First-principles data

orthorhombic BaYSn3 (space group Cmcm) was studied in r²SCAN, where its unit-cell volume equals 654.2 Å³ and its number of atoms in the cell equals 20. Within r2SCAN+rVV10, NiAl4Si (space group P4/mmm) is found to have a unit-cell volume (6 atoms) of 96.78 Å³. Within r²SCAN, rhombohedral Sc4Pt2AgGa (space group R-3m) is found to have a unit-cell volume (hexagonal axes, 24 atoms) of 441.8 Å³ and a volume per atom of 18.41 Å³. orthorhombic Cr5C2Se (space group Cmmm) was studied in r²SCAN, where its unit-cell volume (48 atoms) equals 628.3 Å³. simple cubic Sn was studied in r2SCAN+D3(BJ), where its unit-cell volume (1 atom) equals 28.00 Å³. halite (NaCl) was studied in PBE+D3(BJ), where its unit-cell volume equals 173.4 Å³, its number of formula units Z equals 4 and its volume per atom equals 21.67 Å³. monoclinic Ti7TaSiC3 (space group Cm) was studied in PET-OMAD-S (machine-learned potential), where its unit-cell volume equals 345.5 Å³ and its number of atoms in the cell equals 24. monoclinic Cr2Ta2C3 (space group C2/m) was studied in HSE, where its unit-cell volume (Z = 2) equals 149.3 Å³.